tetragonal BiMnBaF [P4/nmm, tetragonal], at 300 K | r²SCAN+rVV10 | frequency below which heat is carried in 100 nm grains (50%): 47 cm-1 | frequency below which heat is carried in 100 nm grains (90%): 100 cm-1